First-principles data

When a Si-site vacancy (V<sub>Si</sub>) in As<sub>3</sub>PSi<sub>2</sub>Zn<sub>2</sub> [No. 5] is calculated with r2SCAN with HSE06 band edges, the unpaired electrons (charge +2) is 0.00, the unpaired electrons (charge +1) is 1, the unpaired electrons (charge 0) is 0.00, the unpaired electrons (charge -2) is 2, the unpaired electrons (charge -3) is 1 and the unpaired electrons (charge -4) is 0.00.
We ran r2SCAN+rVV10 on non-crystalline 51ZrO<sub>2</sub>·28BaO·21TiO<sub>2</sub> (remark: a learned potential made the glass) and found that its electronic dielectric constant is 4.16 and its static dielectric constant is 19.1.
We ran DFT (r2SCAN) on ordered inverse spinel Mg<sub>2</sub>O<sub>4</sub>Ti and found that its nearest neighbours (Ti–O) is 1.89 Å and its nearest neighbours (Mg–O) is 1.98 Å.
We ran r2SCAN+rVV10 on Br<sub>6</sub>NpSr [No. 12] and found that its mean electron effective mass is 7.60 electron masses.
When Cu2O(SO4) [Pnnm] is calculated with DFT (r2SCAN), the elastic constant (C11) is 124 GPa, the elastic constant (C12) is 41.7 GPa, the elastic constant (C13) is 52.6 GPa, the elastic constant (C22) is 63.7 GPa, the elastic constant (C23) is 34.6 GPa and the elastic constant (C33) is 138 GPa.
When wurtzite MgTe [P63mc] is calculated with DFT (r2SCAN), the electronic permittivity by r2SCAN is 4.96.
We ran hybrid DFT (HSE06) on Mg<sub>2</sub>Te<sub>3</sub>Zn [No. 9] and found that its calculated band gap is 2.93 eV.
When LaTiNbIr2 [I-4m2] is calculated with DFT (r2SCAN), the absorption of a small sphere in water (400 to 700 nm) is 14 μm²/μm³ and the absorption of a small sphere in water (700 to 1350 nm) is 5.4 μm²/μm³.
We ran r2SCAN+rVV10 on Pm-3m FeCo(110) on Fm-3m Li2S(111), fit 2 and found that its shortest distance across is 2.35 Å and its interface dipole is 1.83 eV.
We ran DFT (r2SCAN) on SrThN2 [R-3m] and found that its calculated least direct gap with spin-orbit coupling is 0.95 eV.
We ran DFT (r2SCAN) on C<sub>2</sub>Hf<sub>4</sub>MgSn [No. 187] and found that its permittivity at 633 nm (ε1) is -4.7 and its permittivity at 633 nm (ε2) is 18.
When the (01-12) facet of ilmenite-type MgO<sub>3</sub>Ti is calculated with DFT (r2SCAN), the surface energy is 1.34 J/m².